First-principles data

According to PET-OMat-S (machine-learned potential), SrAl<sub>2</sub>HfO<sub>6</sub> in P-6m2, no. 187 has a cell volume of 135.6 Å³ and a number of atoms in the cell of 10. At the r2SCAN level, Rh2Co in C2/m shows a unit-cell volume of 156.8 Å³ and a number of formula units Z of 4. According to r2SCANh, NaV<sub>2</sub>O<sub>4</sub> in Pnma, no. 62 has a unit cell volume of 280.6 Å³ and a number of atoms in the cell of 28. At the LAK level, BaSnHf<sub>2</sub>O<sub>6</sub> in P4/mmm, no. 123 shows a unit-cell volume of 144.9 Å³ and a number of formula units Z of 1. According to PET-MAD-S 1.6 (machine-learned potential), Sc<sub>3</sub>InGa<sub>2</sub>Al<sub>4</sub>P<sub>10</sub> in C2, no. 5 has a cell volume V (Z = 2) of 904.1 Å³. At the r2SCAN level, NaZr2N3 in C2/m shows a volume of the unit cell of 297.6 Å³ and a number of formula units Z of 4. According to r2SCAN, SrGe<sub>4</sub>O<sub>9</sub> in C2, no. 5 has a volume of the unit cell (Z = 2) of 351.1 Å³ and a volume per atom of 12.54 Å³. At the r2SCAN level, Mg<sub>2</sub>Te<sub>3</sub>O<sub>8</sub> in C2/c, no. 15 shows a unit cell volume of 755.6 Å³ and a number of formula units Z of 4. According to PBE, Mg<sub>3</sub>As<sub>2</sub> in C2/m, no. 12 has a unit cell volume (Z = 2) of 216.1 Å³. At the r2SCAN level, ZnTe in F-43m shows a unit cell volume (Z = 4) of 228.7 Å³. At the PET-OMAD-S (machine-learned potential) level, Al<sub>4</sub>PN<sub>3</sub> in P-43m, no. 215 shows a unit cell volume of 101.2 Å³, a number of formula units Z of 1 and a volume per atom of 12.65 Å³. At the LDA level, RbLiPb<sub>2</sub>Cl<sub>6</sub> in P4/mmm, no. 123 shows a unit-cell volume of 332.4 Å³ and a number of formula units Z of 1. According to r2SCAN, Zr<sub>2</sub>Co<sub>2</sub>Au in P4/mbm, no. 127 has a unit cell volume of 164.3 Å³, a number of formula units Z of 2 and a volume per atom of 16.43 Å³. According to PBE+D3(BJ), NbW<sub>3</sub>S<sub>8</sub> in Imm2, no. 44 has a conventional cell volume of 423.1 Å³ and a number of atoms in the cell of 24. At the PBEsol level, CsYSeTe in R3m, no. 160 shows a unit cell volume (hexagonal axes) of 412.3 Å³ and a number of atoms in the cell of 12. At the HSE06 level, Cs<sub>4</sub>CdSc<sub>2</sub>Cl<sub>12</sub> in R-3m, no. 166 shows a cell volume V (hexagonal axes) of 1757 Å³ and a number of atoms in the cell of 57. According to r2SCAN+rVV10, CsSrAsSe<sub>4</sub> in P2<sub>1</sub>, no. 4 has a unit cell volume of 459.8 Å³, a number of atoms in the cell of 14 and a volume per atom of 32.84 Å³. According to r2SCAN, Sr<sub>3</sub>Sc<sub>2</sub>O<sub>6</sub> in R-3c, no. 167 has a unit cell volume (hexagonal axes) of 939.8 Å³ and a number of formula units Z of 6. At the r2SCAN+rVV10 level, PdICl in P21/c shows a unit cell volume (Z = 4) of 327.1 Å³ and a volume per atom of 27.26 Å³. According to GAM, Ba4MgTe5 in R-3m has a conventional cell volume (hexagonal axes, 30 atoms) of 1276 Å³ and a volume per atom of 42.52 Å³. According to PBE+D3(BJ), InGaSe2 in P-6m2 has a volume of the unit cell of 215.6 Å³ and a number of formula units Z of 2. According to revPBE, face-centered cubic Ni has a cell volume V (4 atoms) of 44.50 Å³ and a volume per atom of 11.13 Å³. According to PBE, InAl<sub>3</sub>P<sub>4</sub> in R3m, no. 160 has a unit cell volume (hexagonal axes) of 531.6 Å³ and a number of atoms in the cell of 24. At the PBEsol level, Ga4As3Sb in Amm2 shows a unit-cell volume of 386.4 Å³, a number of formula units Z of 2 and a volume per atom of 24.15 Å³. At the r2SCAN+U level, lammerite (Cu3(AsO4)2) in P21/c shows a volume of the unit cell of 291.5 Å³ and a number of formula units Z of 2. According to r2SCAN, YTiN<sub>2</sub> in C2/m, no. 12 has a unit cell volume (Z = 2) of 93.81 Å³. At the LDA level, FeB-type TiSi in Pnma shows a unit cell volume of 113.2 Å³ and a number of formula units Z of 4. At the PBEsol level, CoAuAg<sub>6</sub>In<sub>4</sub> in Cm, no. 8 shows a unit-cell volume of 423.9 Å³ and a number of atoms in the cell of 24. According to r2SCAN+rVV10, Mg<sub>2</sub>InAsTe<sub>2</sub> in Cmc2<sub>1</sub>, no. 36 has a cell volume V of 757.4 Å³ and a number of formula units Z of 4. According to r2SCAN+rVV10, B<sub>3</sub>AsSe<sub>2</sub> in P6<sub>3</sub>mc, no. 186 has a volume of the conventional unit cell of 184.3 Å³, a number of atoms in the cell of 12 and a volume per atom of 15.36 Å³. According to r2SCAN, Pt<sub>2</sub>AuGa<sub>2</sub> in P4/mbm, no. 127 has a unit cell volume of 157.1 Å³ and a number of formula units Z of 2. At the AM05 level, InAlAsSb in Pmm2, no. 25 shows a cell volume V (4 atoms) of 114.7 Å³.